Calculated properties

rVV10 gives GeBi$_2$Te$_4$ in R3m, No. 160 a unit cell volume (hexagonal axes, Z = 3) of 716.6 Å³ and a volume per atom of 34.13 Å³.
PET-MAD-S 1.6 (machine-learned potential) gives HgPo in P3$_1$21, No. 152 a unit cell volume (Z = 3) of 206.5 Å³.
r2SCAN predicts that Tc$_2$VTi in Fm-3m, No. 225 has a unit cell volume of 226.1 Å³ and a number of atoms in the cell of 16.
r2SCAN gives ordered Hf$_{0.5}$Ti$_{0.5}$Ni in Amm2, No. 38 a unit cell volume (8 atoms) of 118.6 Å³.
PBEsol gives Fr$_6$H$_2$BrCl$_3$ in Cm, No. 8 a unit cell volume of 982.8 Å³, a number of formula units Z of 2 and a volume per atom of 40.95 Å³.
SevenNet-l3i5+D3(BJ) (machine-learned potential) gives rock-salt ZnO in Fm-3m a unit cell volume of 79.67 Å³ and a number of atoms in the cell of 8.
PBE gives WNb$_3$Si$_8$ in Immm, No. 71 a unit cell volume of 348.3 Å³ and a number of formula units Z of 2.
r2SCAN predicts that ordered In$_{0.6}$Ga$_{0.2}$Al$_{0.2}$Sb in R3m, No. 160 has a unit cell volume (hexagonal axes, 30 atoms) of 982.8 Å³.
PBEsol predicts that Nb2MoVO8 in Pm has a unit cell volume (12 atoms) of 132.1 Å³ and a volume per atom of 11.01 Å³.
r2SCAN predicts that AlNbO4 in I41md has a unit cell volume of 247.4 Å³ and a number of atoms in the cell of 24.
SCAN gives YCl$_3$ in C2/m, No. 12 a unit cell volume (16 atoms) of 503.2 Å³.
PBEsol predicts that Sn$_2$Ni in Pnnm, No. 58 has a unit cell volume of 122.8 Å³ and a number of atoms in the cell of 6.
PBE predicts that AgPd$_2$V$_2$Sb$_4$ in I4/mmm, No. 139 has a unit cell volume (Z = 4) of 778.3 Å³.
HSE06+D3 predicts that Cu$_2$TeBr$_6$ in R-3, No. 148 has a unit cell volume (hexagonal axes) of 802.7 Å³ and a number of atoms in the cell of 27.
r²SCAN+U predicts that KFeO2 in Pbca has a unit cell volume (64 atoms) of 999.7 Å³ and a volume per atom of 15.62 Å³.
LDA gives Al$_2$In in P-3m1, No. 164 a unit cell volume (Z = 1) of 57.13 Å³ and a volume per atom of 19.04 Å³.
LAK gives Ga$_2$CO in P3m1, No. 156 a unit cell volume (Z = 1) of 51.23 Å³.
vdW-DF predicts that ZrSeTe in P-6m2, No. 187 has a unit cell volume (Z = 2) of 190.2 Å³.
r2SCAN predicts that VNi5Al4 in P4/mmm has a unit cell volume of 118.4 Å³, a number of atoms in the cell of 10 and a volume per atom of 11.84 Å³.
LAK predicts that Mg2Ga in P4/nmm has a unit cell volume of 124.8 Å³ and a number of formula units Z of 2.
r2SCAN predicts that SnPt$_2$Tb in P6$_3$/mmc, No. 194 has a unit cell volume (Z = 2) of 161.7 Å³.
r2SCAN predicts that GaRh$_5$Ba$_5$ in Amm2, No. 38 has a unit cell volume (Z = 2) of 636.2 Å³.
r²SCAN+rVV10 predicts that HgRuBr2F4 in C2/m has a unit cell volume of 282.4 Å³, a number of atoms in the cell of 16 and a volume per atom of 17.65 Å³.
LDA predicts that VWTiC in P6$_3$mc, No. 186 has a unit cell volume of 100.0 Å³, a number of formula units Z of 2 and a volume per atom of 12.50 Å³.
r2SCAN predicts that ordered Mg$_{0.4}$Zn$_{0.6}$S$_{0.8}$Se$_{0.2}$ in R3m, No. 160 has a unit cell volume (hexagonal axes, 30 atoms) of 643.0 Å³ and a volume per atom of 21.43 Å³.
r2SCAN gives Cs3CuBr2F3 in P-1 a unit cell volume of 557.1 Å³ and a number of formula units Z of 2.
r²SCAN+rVV10 predicts that ZnNi$_2$Pd in P4/mmm, No. 123 has a unit cell volume of 48.53 Å³ and a number of atoms in the cell of 4.
PBEsol gives RuCr$_3$Mn$_2$Ta$_2$ in Pmmm, No. 47 (remark: doubtful) a unit cell volume of 106.4 Å³ and a number of formula units Z of 1.
r2SCAN gives Be$_2$Hf in Fd-3m, No. 227 a unit cell volume (Z = 8) of 309.1 Å³ and a volume per atom of 12.88 Å³.
r²SCAN+rVV10 predicts that GaSi$_2$HS in R3m, No. 160 has a unit cell volume (hexagonal axes, Z = 3) of 290.2 Å³.
rev-vdW-DF2 gives TiZrCl$_6$ in P-31m, No. 162 a unit cell volume of 199.3 Å³ and a number of formula units Z of 1.
HSEsol predicts that Ca6CuPd2Au3 in Cmmm has a unit cell volume of 539.2 Å³ and a number of formula units Z of 2.